BCo$_{2}$ in #62
functional: r2SCAN meta-GGA
magnetisation μ_0M computed with the r²SCAN functional: 0.97 T
magnetocrystalline anisotropy field from self-consistent r2SCAN calculations: 2.2 T
theoretical maximum BH product from self-consistent r2SCAN calculations: 186 kJ/m³
magnetic hardness parameter κ (self-consistent r2SCAN): 1.07